* tetragonal Au3 Hf2 Rh1 [P4mm]: PBEsol+DMFT Sommerfeld parameter γ 6.774 mJ/(mol K²)